DFT results

When Sb2F13 (space group P-1) is calculated with r2SCAN+rVV10 (remark: metallic, and in good metals electrons carry most of the heat), the Pugh's ductility index (B/G) is 2.22, the longitudinal wave velocity is 2.42 km/s, the speed of sound (transverse waves) is 1.28 km/s, the mean sound speed is 1.43 km/s, the TD is 178 K and the lower limit of lattice thermal conductivity is 0.48 W m-1 K-1. We ran r2SCAN on Zr3NiPdAuZn3 (space group P-6) (remark: metallic, and in good metals electrons carry most of the heat) and found that its Pugh's ductility index (B/G) is 2.79, its longitudinal wave velocity is 4.78 km/s, its speed of sound (transverse waves) is 2.35 km/s, its mean sound speed is 2.64 km/s, its TD is 306 K and its lower limit of lattice thermal conductivity is 0.80 W m-1 K-1. When Sr2Ir3PdGa4 (space group P-4m2) is calculated with r2SCAN (remark: metallic, and in good metals electrons carry most of the heat), the Pugh's ductility index (B/G) is 3.23, the longitudinal wave velocity is 4.09 km/s, the speed of sound (transverse waves) is 1.91 km/s, the mean sound speed is 2.15 km/s, the TD is 240 K and the lower limit of lattice thermal conductivity is 0.62 W m-1 K-1. When Y2In3Ga3 (space group Pmmm) is calculated with r2SCAN (remark: metallic, and in good metals electrons carry most of the heat), the Pugh's ductility index (B/G) is 2.01, the longitudinal wave velocity is 3.99 km/s, the speed of sound (transverse waves) is 2.19 km/s, the mean sound speed is 2.44 km/s, the TD is 259 K and the lower limit of lattice thermal conductivity is 0.59 W m-1 K-1.